crystal & space group & system & method & HSE06 rms displacement of Cu along one axis at 0 K [Å] & HSE06 rms displacement of Cu along one axis at 298 K [Å] \\
\hline
CuSrBS$_{4}$ & I4/mcm, tetragonal & element: Cu & harmonic phonons in HSE06 (as a correction to r2SCAN's) & 0.0451 & 0.106 \\